Computed values

At the SCAN+rVV10 level, Mg6SSe5 (C2/m) shows a unit-cell volume (Z = 2) of 472.9 Å³.
According to r²SCAN, BaAl2(CN2)4 (P21212) has a cell volume (60 atoms) of 763.8 Å³.